the hafnium niobium titanium nitride HfNbTi₂N₂ in Pm, #6 was studied in r2SCAN+SOC, where its unit cell volume equals 79.92 Å³, its number of atoms in the cell equals 6 and its volume per atom equals 13.32 Å³.